Within DFT-LDA, Al4C2Ge [R3m] is found to have a conventional cell volume (hexagonal axes, Z = 3) of 297.1 Å³. Within B1WC, RbI2 [I4/mmm] is found to have a volume of the unit cell of 597.4 Å³, a number of formula units Z of 4 and a volume per atom of 49.78 Å³. Within r2SCAN+rVV10, Cs6PoCl4 [Cmcm] is found to have a unit-cell volume of 1967 Å³ and a number of formula units Z of 4. Ti3Sn [I4/mmm] was studied in SOGGA, where its unit cell volume equals 138.5 Å³ and its number of atoms in the cell equals 8. Within GGA-PBEsol, tin carbide [P6_3/mmc] is found to have a unit-cell volume of 62.38 Å³ and a number of formula units Z of 2. Within GGA-PBEsol, bismuth scandate [P3m1] is found to have a volume of the unit cell of 65.66 Å³ and a number of atoms in the cell of 5. Sr2CaMoO6 [P21/c] was studied in r2SCAN meta-GGA, where its unit-cell volume (Z = 2) equals 276.0 Å³ and its volume per atom equals 13.80 Å³. Within r2SCAN+rVV10, Al2Zr3P8O24F10 [P-1] is found to have a cell volume V (Z = 1) of 616.6 Å³. Within SCAN+rVV10, Sc2IrCu [Fm-3m] is found to have a cell volume V of 262.0 Å³ and a number of atoms in the cell of 16. MnFeAlO4 [Imma] was studied in r2SCAN meta-GGA, where its unit cell volume equals 289.0 Å³ and its number of atoms in the cell equals 28. Within r2SCAN meta-GGA, α-AlF3 [R-3c] is found to have a cell volume V (hexagonal axes, 24 atoms) of 259.7 Å³ and a volume per atom of 10.82 Å³. Ga2NBr [P-6m2] was studied in r2SCAN+rVV10, where its cell volume equals 168.4 Å³, its number of atoms in the cell equals 8 and its volume per atom equals 21.06 Å³.